Computed values

r2SCAN run on triclinic CoFe3Si4 in No. 1 finished: magnetic moment per formula unit = 3.10 μB
r2SCAN run on orthorhombic GaNi2Er6 in No. 71 (remark: 4f moments left out) finished: net magnetic moment = 0.00 μB per formula unit
r2SCAN+rVV10 run on monoclinic GaTlSi3As4 in No. 12 finished: total moment μ_tot = 0.00 μB per formula unit
r2SCAN run on La2Ni8P in Amm2 (remark: the magnetic order is undecided) finished: magnetic moment = 0.00 μB per formula unit
r2SCAN+rVV10 run on orthorhombic VCuLiO4 in No. 74 (remark: in its own antiferromagnetic order) finished: net moment = 0.00 μB/formula unit
PBE run on orthorhombic Sr2Ba3Ge3 in No. 46 finished: total moment μ_tot = 0.00 μB per formula unit
optB86b-vdW run on stannite Cu2MnSnSe4 in I-42m (remark: other calculations of this phase find no net moment) finished: magnetic moment = 4.73 μB per formula unit
r2SCAN run on alpha-YSF in No. 129 finished: magnetic moment per formula unit = 0.00 μB
r2SCAN run on monoclinic Pt2TlNa3Se4 in No. 4 finished: net moment per formula unit = 0.00 μB
HSE06+D3 run on O'3-NiNaO2 in No. 12 finished: magnetic moment = 1.0 μB/formula unit
LAK run on rhombohedral NbCrN2 in No. 166 (remark: another spin order may be lower) finished: magnetic moment = 1.81 μB per formula unit
r2SCAN+U run on orthorhombic Co4Ra3RbO12 in No. 25 (remark: the magnetic order is undecided) finished: total spin moment = 0.27 μB/formula unit